formula  space group  theory  reflectivity at 450 nm [%]  reflectivity at 550 nm [%]  reflectivity at 633 nm [%]  reflectivity at 650 nm [%]
Al<sub>5</sub>Se<sub>8</sub>  F-43m, no. 216  DFT (r2SCAN)  21  17  14  14
Ba<sub>3</sub>Zn<sub>11</sub>  Immm, no. 71  DFT (r2SCAN)  61  60  62  62
CaLaPd5Ga2  P4/mmm  DFT (r2SCAN)  52  56  50  49
In7Sb  Fm-3m  DFT (r2SCAN)  84  87  86  85
Sc6Ni13Ga4  Im-3m  DFT (r2SCAN)  57  60  64  64
Y<sub>6</sub>SnTe<sub>2</sub>Se<sub>3</sub>  C2/m, no. 12  r²SCAN+rVV10  34  30  32  32
CaCuZn  Pnma, no. 62  DFT (r2SCAN)  66  70  68  67
Ac<sub>2</sub>Au<sub>3</sub>Al<sub>4</sub>Ge  P-4m2, no. 115  DFT (r2SCAN)  52  51  49  50